crystal  space group  case  theory  remark  result
InNi$_{2}$Zr$_{2}$  #65  -  LDA  doubtful: it includes the strain energy of another functional's geometry  formation energy -0.52 eV atom⁻¹
ordered Nb$_{0.5}$Ta$_{0.5}$CuAl$_{2}$  #5  -  GGA-PBEsol  -  electronic density of states near the Fermi level (within about 0.4 eV) 0.682 states/eV per atom
Na$_{3}$Sc$_{3}$Te$_{8}$U  #166  -  r2SCAN+rVV10  -  energy above hull (E$_{hull}$) 31 meV atom⁻¹; cohesive energy 4.11 eV atom⁻¹; crystal density 5.30 g/cc
Co$_{5}$Ir  #65  -  r²SCAN  -  density of states at the Fermi energy 0.77 per eV per atom
Ag$_{4}$CuPd$_{7}$  #164  -  r²SCAN  -  bare Drude plasma energy 5.95 eV; unscreened plasma energy (minimum over polarisation directions) 4.87 eV; plasmonic quality factor −ε$_{1}$/ε$_{2}$ at 633 nm 0.57; solar absorptivity of the opaque material 32 %; luminous transmittance T$_{lum}$ for a 10 nm thin film 29 %; spectral extent of optical hyperbolicity 0.00 eV
AgK$_{2}$P  #63  -  HSE  -  calculated smallest valence-to-conduction band separation at the same k-point 1.94 eV
La$_{5}$PtSb$_{2}$  #55  -  r2SCAN+rVV10  -  second-order elastic constant C$_{44}$ 40.2 GPa; second-order elastic constant C$_{55}$ 35.6 GPa; second-order elastic constant C$_{66}$ 20.9 GPa
InLa$_{6}$Y  #123  -  r²SCAN  -  Drude plasma frequency 1.87 eV; rms Fermi velocity ⟨v_F²⟩^(1/2) 2.20 ×10⁵ m/s; product of electrical resistivity ρ and carrier mean free path λ 33.6 ×10⁻¹⁶ Ω m²; smallest principal plasma frequency 1.76 eV; largest principal plasma frequency 1.93 eV; ρ$_{0λ}$ along the best axis 32.1 ×10⁻¹⁶ Ω m²
C$_{2}$MoTi  #194  (10-11) surface plane  r²SCAN  -  specific surface energy 3.00 J/m^2
AgGaGeSe$_{4}$  #82  T/K = 600  r2SCAN+rVV10  -  phononic part of the thermal conductivity for heat flow along the crystallographic a axis 0.95 W/m·K; b-axis lattice thermal conductivity 0.95 W/m·K; c-axis phonon thermal conductivity k$_{ph}$ 1.0 W/m·K
manganese dihydride  #139  -  GGA-PBEsol  not the ground state; doubtful: differences from other cells or methods may come from unequal k-meshes, smearings or other settings  largest local magnetic moment (spin contribution) 1.855 μB
L12 Ag$_{3}$In  -  -  GGA-PBEsol  -  lowest Γ-point phonon frequency excluding acoustic modes (imaginary reported as negative) 97.31 cm^-1; λ$_{ep}$ 0.305; electronic mean free path at T = 300 K 18.47 nm
CaInAlS4  Cmcm  -  r²SCAN  -  energy above hull (E$_{hull}$) 35 meV atom⁻¹; cohesive energy 4.25 eV atom⁻¹; crystal density 3.04 g/cc
CuMg$_{4}$Pt  #97  -  r²SCAN  -  density of states at the Fermi level with spin-orbit coupling 0.37 per eV per atom; spin-orbit-corrected cohesive energy E$_{coh}$ 3.07 eV atom⁻¹
actinium oxychloride  #129  -  r²SCAN  without LO-TO splitting  highest optical phonon frequency at Γ 446 cm^-1
TaMn2Pd9  P4/mmm  -  r²SCAN  metallic, and in good metals electrons carry most of the heat  K/G 2.55; speed of sound (longitudinal) 4.82 km/s; transverse speed of sound 2.45 km/s; average sound speed v$_{avg}$ 2.75 km/s; Θ$_{D}$ 331 K; lower limit of lattice thermal conductivity 0.89 W/m·K